Formula	Symmetry	System	Theory	Remark	Result
Sr2MgSn2	C2/m, no. 12	-	r²SCAN	-	solar absorptance at zero transmittance 52 %; T_vis of a 10 nm film 20 %; width of the energy range where the principal components of Re ε differ in sign 0.00 eV; average interband ε₂ between 800 and 2500 nm 11
CoAgTe4	P2/m, no. 10	at 1.5 GPa	HSE	-	average volume per atom 24.8 Å3/atom
CaAuMgSi2	I-4m2, no. 119	-	HSE	without LO-TO splitting	ω_max(Γ) 464 cm-1
YNbAsO	P4/nmm, no. 129	V_As (q = 0) center, 32-atom cell	PBEsol+DMFT	-	largest screened d-shell local moment in the paramagnetic phase 0.185 μ_B; largest unscreened (instantaneous) d-shell local moment 1.746 μ_B
ordered Zr0.5Ti0.5Bi2	I422, no. 97	-	r²SCAN+rVV10	-	shear modulus G 39.1 GPa; Young's modulus of elasticity 101 GPa; Poisson's coefficient ν 0.29; crystallographic density Dx 10.7 g/cm3; incompressibility K 82.0 GPa; A^U 0.39
TiSi2 (001) [Fddd] with a Fe3C (110) overlayer	-	-	r²SCAN+rVV10	-	work of interfacial separation 4.33 J/m^2; minimum interfacial distance 2.01 Å; Φ(Fe3C) − Φ(TiSi2) 0.971 eV
Sr2CrNbO6	C2/m, no. 12	+3% uniaxial strain along [010], other dimensions held	HSE	not the ground state	lowest Γ-point phonon frequency excluding acoustic modes (imaginary reported as negative) -36.87 cm-1
NdLu2Ni9	R-3m, no. 166	-	r²SCAN	-	heat of formation -0.37 eV per atom